crystal  space group  case  theory  remark  result
Cs5InPb8  R-3m  -  r2SCAN+rVV10  -  net magnetization 0.00 μB per atom
YPtSn4  Cmcm  -  r2SCAN  -  EFG tensor eigenvalue Vzz for Y 3.20 ×10²¹ V/m²; asymmetry parameter of the electric field gradient at Y 0.50
monoclinic Ba2FeScO5  #11  T = 600 K  r2SCAN+U  -  cubic anharmonic force as a percentage of the harmonic force at classical thermal displacements 24; percentage share of four-phonon interactions in the scattering of heat-conducting phonons 17; percentage of κ_lat carried by phonon coherences 37
triclinic Ac4Ni3FeO12  #2  Mössbauer hyperfine parameters of 57Fe  r2SCAN  -  Fe isomer shift δ (vs. α-Fe) 0.19 mm/s; Mössbauer quadrupole splitting of iron 0.06 mm/s; local spin moment inside the Fe sphere 3.41 Bohr magnetons
triclinic SrV4O10  #2  Pd-for-vanadium substitution (site 2 of 4), 1 of 8 replaced  r2SCAN  -  cell spin magnetic moment 3 Bohr magnetons; highest spin magnetic moment among all atomic sites 0.635 Bohr magnetons
I4/mcm Ta2Ni(101) on Pmn21 Cu2HgSiS4(010)  -  -  r2SCAN+rVV10 with HSE06 band edges  this method failed a lab check: a barrier's change between two metals on one substrate  n-type barrier height 1.01 eV; p-type barrier height 0.63 eV
orthorhombic Sr2SiS4  #62  -  r2SCAN+rVV10  -  density of states effective mass for electrons 2.4 m₀; electron effective density of states (Nc) at 300 K 9.2e+19 cm⁻³; energy distance from the lowest conduction band to the next 0.00 eV; hole effective mass mh* 1.7 m₀; hole DOS mass mdh 3.0 m₀; effective density of states at the valence band edge at 300 K 1.3e+20 cm⁻³
Zr2TiNi2Pd2As4  Pm  -  r2SCAN  -  bulk resistivity times mean free path along the axis where the product is largest 115 ×10⁻¹⁶ Ω m²
monoclinic K2SnS2  #14  -  r2SCAN+rVV10  -  average Bader charge of K 0.80 e; average Bader charge of Sn 0.83 e; average Bader charge of S -1.22 e
cubic K2LuIrO6  #225  -  r2SCAN  metallic, and in good metals electrons carry most of the heat  Pugh's ductility index (B/G) 1.69; longitudinal acoustic velocity 6.06 km s⁻¹; transverse speed of sound 3.49 km s⁻¹; mean acoustic wave velocity 3.87 km s⁻¹; θ_Debye 484 K; amorphous limit of the lattice thermal conductivity 1.3 W m⁻¹ K⁻¹
CdZnTe2 (100) (P-4m2) [zincblende (110)]/BeO (10-10) (P6_3mc) junction  -  -  r2SCAN+rVV10  -  work of separation 0.50 J/m^2; minimum atom–atom distance between film and substrate 2.41 Å; interface dipole 0.29 eV
tetragonal LaAsO4(101) slab  #88  outermost layer La, subsurface O, from the bulk band edges  HSE06  -  surface electron affinity 0.40 eV
tetragonal HgSb2  #98  -  HSE12s  -  average DOS within approximately ±0.2 eV of the Fermi level 0.149 states/eV per atom
monoclinic Ti4GeSi3  #11  -  r2SCAN  -  root mean square displacement (RMSD) of Si along the crystallographic a axis at 298 K 0.065 Å; b-axis RMS displacement of Si at 298 K 0.060 Å; square root of the c-axis mean-square displacement (MSD) of Si at 298 K 0.068 Å
rhombohedral CsAg2RhF6  #148  uniaxially strained by +1.6% along [11-20]  rev-vdW-DF2  -  volume 17.9 Å3/atom
Sr2ZrSnO6  P21/c  -  PBEsol  -  enthalpy of formation -2.88 eV atom⁻¹